When 1T-platinum(IV) selenide (applied [11-20]–[0001] shear of +1.5%) is calculated with HSE06+D3(BJ) (remark: doubtful: it relaxed to a cell whose proportions differ from the given one's by over 8%), the lowest optical phonon at the zone centre (negative if imaginary) is 187.6 cm⁻¹. When Al2 Au3 (space group Pnma, orthorhombic) is calculated with r2SCAN, the resistivity times mean free path along worst axis is 25.2 ×10⁻¹⁶ Ω m². When Ir1 Mg1 Pd1 Zn1 (space group Pmmm, orthorhombic) is calculated with r2SCAN, the permittivity at 633 nm (ε1) is -4.3 and the permittivity at 633 nm (ε2) is 21. When lead uranate (space group Pbcm, orthorhombic) is calculated with r²SCAN+SOC, the undoped conductivity over relaxation time (a, 900 K) is 0.0027 ×10¹⁸ per Ω m s, the undoped conductivity over relaxation time (b, 900 K) is 0.0031 ×10¹⁸ per Ω m s and the undoped conductivity over relaxation time (c, 900 K) is 0.0022 ×10¹⁸ per Ω m s. When ordered Ba₁.₅Sr₀.₅Si (space group Pmc2₁, orthorhombic) is calculated with r2SCAN, the elastic constant (C44) is 13.7 GPa, the elastic constant (C55) is 18.3 GPa and the elastic constant (C66) is 7.9 GPa. When O9 Sn1 V3 (space group Cc, monoclinic) is calculated with r²SCAN+U, the mean electron effective mass is 1.60 m_e. When tin (100) on As₂SO₆ (001) is calculated with r²SCAN+rVV10 with HSE06 band edges (remark: this method failed a lab check: a barrier's change between two metals on one substrate), the electron barrier is 2.04 eV and the hole barrier is 3.68 eV. We ran r²SCAN+rVV10 on Pm (0001) on Ca₄P₂O (001) (remark: this method failed a lab check: work of separation) and found that its work of separation is 1.17 J/m². When Ir3 Sr3 Zn1 (space group Cmcm, orthorhombic) is calculated with r2SCAN, the volume is 24.1 Å³/atom. We ran r2SCAN on niobium on the tantalum site in Mo1 Ta1 W6 (space group P4/mmm, tetragonal) (1 of 4 replaced) and found that its density of states within about 0.4 eV of the Fermi level is 0.386 states/eV per atom. We ran r2SCAN on Fe1 In3 Pd12 (space group P4/mmm, tetragonal) and found that its bulk modulus is 165 GPa. We ran r2SCAN on Mg1 Mn1 Ta2 (space group P4/mmm, tetragonal) and found that its largest atomic moment is 3.51 μB, its magnetisation is 0.62 T, its size of the spin polarisation at Fermi level is 46 % and its lead of parallel spins over the best other order is 4 meV per magnetic atom. When the Al₀.₀₆₂₅Ga₀.₉₃₇₅As₀.₅Sb₀.₅/In₀.₄₃₇₅Al₀.₁₈₇₅Ga₀.₃₇₅As interface, strained to InP (110) is calculated with HSE06+SOC, the electron barrier from the first layer into the second is -0.364 eV, the hole barrier from the first layer into the second is 0.444 eV, the computed first layer's gap is 0.810 eV and the computed second layer's gap is 0.891 eV. When Cl6 Fe1 Mn1 Rb2 (space group Immm, orthorhombic) is calculated with r²SCAN+U+rVV10, the site moments (Mn) is 4.43 μB and the site moments (Fe) is -3.57 μB. When Cd1 Gd1 O7 Sb1 Ti1 (space group Imma, orthorhombic) is calculated with r2SCAN, the mean electron effective mass is 2.20 m_e. When Al1 Ge3 Y2 (space group Pnma, orthorhombic) is calculated with r2SCAN, the volume is 21.1 Å³/atom. We ran HSE06 on barium hexafluorostannate (space group R-3m, rhombohedral) and found that its formation energy is -3.22 eV/atom. We ran r2SCAN on the (100) Cu2 Se2 Si1 Te2 Zn1 surface (space group Fmm2, orthorhombic) (terminated by a half layer of Cu over Se) and found that its tensile surface stress averaged over directions is 0.1 N/m. We ran PET-OMat-S+D3(BJ) (machine-learned potential) on Ca2CdPSb (space group Cmc21) (+0.5% uniaxial strain along [100]) and found that its energy relative to the unstrained cell is 0.159 meV/atom and its uniaxial stress, positive in tension is 0.394 GPa. We ran PET-OMat-S (machine-learned potential) on Cd3 S1 Te2 (space group Imm2, orthorhombic) and found that its volume is 32.6 Å³/atom. When CsCl-type thallium monoiodide (space group Pm-3m, cubic) is calculated with r²SCAN+rVV10, the lattice constant a is 4.186 Å. Measurements on TlI (Pm-3m) find a = 4.18 Å (CsCl type). We ran r²SCAN+rVV10 on Ag1 Fr1 Pa1 S3 (space group Cmcm, orthorhombic) and found that its electron density of states mass is 11 m_e, its effective density of conduction states at 300 K is 8.7e+20 per cm³, its distance to the next conduction band of its spin is 0.00 eV, its hole density of states mass is 24 m_e, its effective density of valence states at 300 K is 3e+21 per cm³ and its distance to the next valence band of its spin is 0.00 eV. We ran BEEF-vdW on ordered Ge₁.₅Si₁.₅C (space group R3m, rhombohedral) and found that its volume is 16.5 Å³/atom. When Bi1 Rh2 Sb1 (space group P-6m2, hexagonal) is calculated with r2SCAN, the unscreened plasma energy of free electrons is 6.24 eV, the least unscreened plasma energy over polarisations is 5.33 eV, the lowest plasmon is 17.10 eV, the plasmonic quality −ε1/ε2 at 633 nm is 0.56, the sunlight absorbed by an opaque piece is 38 % and the daylight through a 10 nm film is 36 %. When CaLa2CoO6 (space group P21/c) is calculated with HSE06, the computed least direct gap is 3.18 eV. We ran r2SCAN on Cd2 Cs1 F6 (space group P-31m, trigonal) and found that its formation energy is -2.26 eV/atom. We ran r²SCAN+rVV10 on Au1 Mn1 Te2 (space group P2₁/m, monoclinic) and found that its electrons per atom (filled shells, Te 5p) is 4.5 and its band centre from the Fermi level (filled shells, Te 5p) is -3.07 eV. When Ba1 Bi1 Cd1 F1 (space group P4/nmm, tetragonal) is calculated with MS2, the computed band gap is 0.28 eV. We ran r²SCAN+rVV10 with HSE06 band edges on fluorine on the selenium site in Se2 Te1 Y2 (space group Immm, orthorhombic) and found that its transition level above valence band (+1/0) is 2.11 eV and its transition level below conduction band (+1/0) is 0.03 eV. When Mo2 O6 W1 (space group I4/m, tetragonal) is calculated with r²SCAN+U, the density is 5.89 g/cm³ and the energy above competing phases is 104 meV/atom. When Mn1 P1 Se4 (space group P-1, triclinic) is calculated with LDA, the density of states within about 0.4 eV of the Fermi level is 0.341 states/eV per atom, the spin polarisation near the Fermi level is -22.31 % and the largest spin moment on one atom is 2.708 μB. When MnCr2VO6 (space group P1) is calculated with r²SCAN+U, the mean Bader basin volume (Mn) is 9.3 Å³, the mean Bader basin volume (Cr) is 7.7 Å³, the mean Bader basin volume (V) is 7.1 Å³ and the mean Bader basin volume (O) is 11.5 Å³.